DFT results

monoclinic TaSc2C2 [C2/c, monoclinic] by r²SCAN => unit cell volume 291.2 Å³, number of atoms in the cell 20
tetragonal MoHfN2F2 [P-4m2, tetragonal] by TPSS => unit cell volume (6 atoms) 66.27 Å³
tetragonal Cu2BaSe2 [I41/amd, tetragonal] by mBEEF => unit cell volume (Z = 4) 579.0 Å³
cubic AlIr2Nb [Fm-3m, cubic] by HSE => unit cell volume 241.5 Å³, number of formula units Z 4
tetragonal TaAlSn2O6 [P4/mmm, tetragonal] by DFT-LDA => unit cell volume (10 atoms) 116.9 Å³
Mn5NiCo6 [Cmmm] by MACE-MPA-0 (machine-learned potential) => unit cell volume (Z = 2) 279.7 Å³
CsRbK2Ca4Sb4 [I4mm] by r²SCAN => unit cell volume 985.3 Å³, number of formula units Z 2, volume per atom 41.05 Å³
tetragonal Na2MgSiSe4 [I-42m, tetragonal] by SCAN => unit cell volume 433.8 Å³, number of atoms in the cell 16